When electrons in HfLa2O5 (Pnma) is calculated with r²SCAN + spin-orbit coupling, the max. power factor/τ (Seebeck magnitude ≥ 100 μV/K, T = 300 K) is 3.1 ×10¹⁰ W/(m K² s).
When holes in HgZnS2 (Pmn21) is calculated with r²SCAN + spin-orbit coupling (remark: The undoped crystal's own electrons and holes change the coefficient by 10 μV/K or more up to 10¹⁸ per cm³ at 900 K, and the second set's often at heavier doping and lower temperature too. Those values hang on the gap, and on giving electrons and holes the same relaxation time. r2SCAN usually makes a gap too narrow. HSE06 gives these bands a gap of 1.48 eV), the max. power factor/τ (Seebeck magnitude ≥ 100 μV/K, T = 600 K) is 22 ×10¹⁰ W/(m K² s).
We ran r²SCAN + spin-orbit coupling on electrons in Ba6OSe3S2 (C2/m) and found that its peak thermoelectric power factor per relaxation time at 600 K is 28 ×10¹⁰ W/(m K² s) and its peak thermoelectric power factor per relaxation time at 900 K is 49 ×10¹⁰ W/(m K² s).
When electrons in AsTeSe (C2/m) is calculated with r²SCAN + spin-orbit coupling (remark: The undoped crystal's own electrons and holes change the coefficient by 10 μV/K or more up to 10¹⁸ per cm³ at 300 K, up to 10¹⁹ at 600 K and up to 10²⁰ at 900 K, and the second set's often at heavier doping and lower temperature too. Those values, of which some even have their sign reversed, hang on the gap, and on giving electrons and holes the same relaxation time. r2SCAN usually makes a gap too narrow. HSE06 gives these bands a gap of 0.43 eV), the peak thermoelectric power factor per relaxation time at 300 K is 16 ×10¹⁰ W/(m K² s), the peak thermoelectric power factor per relaxation time at 600 K is 51 ×10¹⁰ W/(m K² s) and the peak thermoelectric power factor per relaxation time at 900 K is 90 ×10¹⁰ W/(m K² s).
We ran HSE06 + spin-orbit coupling on holes in ScRbS2 (R-3m) and found that its peak thermoelectric power factor per relaxation time at 300 K is 10 ×10¹⁰ W/(m K² s), its peak thermoelectric power factor per relaxation time at 600 K is 24 ×10¹⁰ W/(m K² s) and its peak thermoelectric power factor per relaxation time at 900 K is 37 ×10¹⁰ W/(m K² s).
When electrons in ZnInGaSe2S2 (P1) is calculated with r²SCAN + spin-orbit coupling, the max. power factor/τ (Seebeck magnitude ≥ 100 μV/K, T = 900 K) is 8.9 ×10¹⁰ W/(m K² s).
When electrons in ZnCuAgSiTe4 (I-4) is calculated with HSE06 + spin-orbit coupling, the peak thermoelectric power factor per relaxation time at 300 K is 5.5 ×10¹⁰ W/(m K² s), the peak thermoelectric power factor per relaxation time at 600 K is 15 ×10¹⁰ W/(m K² s) and the peak thermoelectric power factor per relaxation time at 900 K is 28 ×10¹⁰ W/(m K² s).
We ran r²SCAN + spin-orbit coupling on electrons in BeMgSi2P4 (I-4) and found that its max. power factor/τ (Seebeck magnitude ≥ 100 μV/K, T = 300 K) is 3.2 ×10¹⁰ W/(m K² s) and its max. power factor/τ (Seebeck magnitude ≥ 100 μV/K, T = 600 K) is 25 ×10¹⁰ W/(m K² s).
When electrons in YSc3(BO3)4 (R32) is calculated with r²SCAN + spin-orbit coupling (remark: The electrons are so heavy that they may hop rather than move in bands, which the calculation assumes), the peak thermoelectric power factor per relaxation time at 300 K is 14 ×10¹⁰ W/(m K² s), the peak thermoelectric power factor per relaxation time at 600 K is 15 ×10¹⁰ W/(m K² s) and the peak thermoelectric power factor per relaxation time at 900 K is 14 ×10¹⁰ W/(m K² s).
When electrons in TiAl4O8 (C2/m) is calculated with HSE06 + spin-orbit coupling, the peak thermoelectric power factor per relaxation time at 300 K is 17 ×10¹⁰ W/(m K² s), the peak thermoelectric power factor per relaxation time at 600 K is 23 ×10¹⁰ W/(m K² s) and the peak thermoelectric power factor per relaxation time at 900 K is 27 ×10¹⁰ W/(m K² s).
When electrons in B2O3-II is calculated with HSE06 + spin-orbit coupling, the max. power factor/τ (Seebeck magnitude ≥ 100 μV/K, T = 300 K) is 3.6 ×10¹⁰ W/(m K² s).
We ran HSE06 + spin-orbit coupling on holes in Y3ONS2 (C2/m) and found that its peak thermoelectric power factor per relaxation time at 300 K is 6.7 ×10¹⁰ W/(m K² s), its peak thermoelectric power factor per relaxation time at 600 K is 16 ×10¹⁰ W/(m K² s) and its peak thermoelectric power factor per relaxation time at 900 K is 24 ×10¹⁰ W/(m K² s).